DFT results

Ti3SnN2 (space group P63/mmc) by DFT (r2SCAN) => density 6.379 g/cm³, mean distance to the nearest neighbour 2.240 Å, lattice constant a 3.056 Å, lattice constant c 18.69 Å, mean distance from the Sn site to its 12 nearest neighbours 2.986 Å
Cu₃BiS₄ (space group I4̄2m) by DFT (r2SCAN) => formation energy -0.29 eV per atom
BeAg2GeTe3Se (space group P1) by hybrid DFT (HSE06) => calculated smallest direct gap 1.351 eV
hcp La by DFT (r2SCAN) => electrons per atom (filled shells, La 5d) 2.2, band centre from the Fermi level (filled shells, La 5d) -0.89 eV, electrons per atom (filled shells, La 4f) 0.1, band centre from the Fermi level (filled shells, La 4f) -0.60 eV
Ba₂CN₂BrI (space group Cm) by optB86b-vdW => volume 28.0 Å³ per atom
monoclinic CoGe (space group C2/m) by DFT (r2SCAN) => volume 13.0 Å³ per atom
Ru₂La₃Ge₄ (space group C2/m) by DFT (r2SCAN) => bulk modulus 90 GPa
HSO₃F (space group P2₁2₁2₁) by r²SCAN+rVV10 => mean Bader basin volume (H) 1.3 Å³, mean Bader basin volume (S) 3.6 Å³, mean Bader basin volume (O) 16.8 Å³, mean Bader basin volume (F) 14.4 Å³
Sn₂MgLa (space group I4̄2m) by DFT (r2SCAN) => rms displacement at 298 K (La, c) 0.083 Å, rms displacement at 298 K (La, perpendicular to c) 0.092 Å, rms displacement at 298 K (Mg, c) 0.153 Å, rms displacement at 298 K (Mg, perpendicular to c) 0.134 Å, rms displacement at 298 K (Sn, c) 0.103 Å, rms displacement at 298 K (Sn, perpendicular to c) 0.104 Å
Ga₃PtRh₂Sc₃ (space group P6̄2m) by DFT (r2SCAN) => plasma frequency 3.69 eV, rms Fermi velocity 3.70 ×10⁵ m/s, resistivity times mean free path 15.0 ×10⁻¹⁶ Ω m², lowest plasma frequency 3.16 eV, highest plasma frequency 4.57 eV, resistivity times mean free path along best axis 11.9 ×10⁻¹⁶ Ω m²
Bi₄Mg₅Ca (space group P3̄m1) by r²SCAN + spin-orbit coupling (remark: The undoped crystal's own electrons and holes change the coefficient by 10 μV/K or more up to 10¹⁹ per cm³ at 300 K, up to 10²⁰ at 600 K and up to 10²⁰ at 900 K, and the second set's often at heavier doping and lower temperature too. Those values, of which some even have their sign reversed, hang on the gap, and on giving electrons and holes the same relaxation time. r2SCAN usually makes a gap too narrow. HSE06 gives these bands no gap) => undoped Seebeck coefficient with scattering by density of states (300 K) 46 μV/K
K2PmBiSe4 (space group P2/m) by r²SCAN+rVV10 shifted to the HSE06 gap (remark: 4f levels left out) => calculated onset above band gap 0.23 eV, onset of direct absorption at 10 per μm 3.18 eV, direct absorption at 589 nm 0.00 per μm, efficiency of an ideal solar cell 0.5 μm thick by direct absorption 8.5 %
Zn₂RhMgBa (space group P4/mmm) by DFT (r2SCAN) => states at the Fermi level per eV per atom of its element (Ba 5d) 1.13, states at the Fermi level per eV per atom of its element (Rh 4d) 0.22, states at the Fermi level per eV per atom of its element (Zn 3d) 0.009
Mo₅NbTa₂ (space group I4/mmm) by hybrid DFT (HSE06) => formation energy -0.17 eV per atom
RuInO₄ (space group P2₁/c) by DFT (r2SCAN) => energy above hull 5 meV/atom, cohesive energy 4.71 eV/atom, density 6.61 g/cm³
Al₂Co₃Ti₅(110) (space group P4/mmm), film thickness 6.1 Å by PET-OMat-S (machine-learned potential) => surface energy 1.68 J/m²
Sn₆Mn₆Ti (space group P6/mmm) by DFT (r2SCAN) => calculated band gap 0.00 eV
Bi2Sb2Te3 (space group R-3m), (11-20) surface, 10.9 Å film by hybrid DFT (HSE06) => calculated band gap 0.00 eV
AlB₂As₃ (space group I4̄m2), at a pressure of 5 GPa by hybrid DFT (HSE06) => calculated smallest direct gap 1.392 eV
4H-SiC, B–N defect pair (B_Si–N_C) by DFT (r2SCAN) => lowest energy found relative to the nearest pair (charge 0, 3.61 Å apart) 0.49 eV, lowest energy found relative to the nearest pair (charge 0, 3.62 Å apart) 0.48 eV
Rh3Cu2Ag2 (space group Amm2) by r²SCAN+D3(BJ)-ATM => density of states within about 0.4 eV of the Fermi level 0.828 states/eV per atom, spin polarisation near the Fermi level -16.00 %, largest spin moment on one atom 0.685 μB
C₁₆H₄Cl₄N₄ (space group P1̄), (001) plane strained biaxially by +1%, remaining dimensions unchanged by rVV10 => energy relative to the unstrained cell 0.343 meV/atom, mean in-plane stress, positive in tension 0.436 GPa
MAX-phase GaNb₂C by PBEsol+DMFT => largest lasting moment of a d shell in the paramagnet 0.072 μB, largest instantaneous moment of a d shell 1.695 μB, mass enhancement of the quasiparticles 1.079
Zn4MnTe5 (space group I-4) by r²SCAN+rVV10 => gap slope with pressure -37.3 meV/GPa, calculated gap slope with log volume 1.87 eV, log moment slope with log volume 0.08, hydrostatic bulk modulus 50.1 GPa
TiCoI₆ (space group C2/m) by hybrid DFT (HSE06) => calculated least direct gap 1.64 eV, calculated band gap with spin-orbit coupling 1.46 eV
pyrochlore V₂Lu₂O₇, -1.2% [110] uniaxial strain by DFT-PBEsol => net magnetic moment 0.18 μB per atom [experimental value: unstrained V2Lu2O7 (pyrochlore, Fd-3m): saturation moment per atom 0.169 μB (4.2 K)]
(N₂H₅)₂(C₆O₄Cl₂) (space group P2₁/c) by r²SCAN+rVV10 shifted to the HSE06 gap => calculated onset above band gap 0.08 eV, onset of direct absorption at 10 per μm 3.15 eV, direct absorption at 589 nm 0.00 per μm, efficiency of an ideal solar cell 0.5 μm thick by direct absorption 7.4 %
ULiBr₆ (space group C2) by r²SCAN+rVV10 => volume 31.0 Å³ per atom
monoclinic Cu₂SiS₃, S interstitial by r²SCAN with HSE06 band edges (remark: further charges may be stable) => zero phonon line (hole capture at charge -2) 1.77 eV, relaxation energy (hole capture at charge -2) 0.26 eV, mean phonon energy (hole capture at charge -2) 33 meV, lower bound on the Huang Rhys factor (hole capture at charge -2) 7.8, classical barrier to nonradiative capture (hole capture at charge -2) 2.24 eV, emission peak if radiative (hole capture at charge -2) 1.52 eV
L12 Pb₃U by DFT-PBEsol (remark: not the ground state) => lattice constant a 4.737 Å [experimental value: a = 4.792 Å (L12, X-ray powder diffraction)]
Pt₃BaGe₂ (space group P6/mmm) by OFR2 => formation energy -0.65 eV per atom
CrAlO₃(110) (space group C2/c) by r²SCAN+U => surface ionization energy 5.64 eV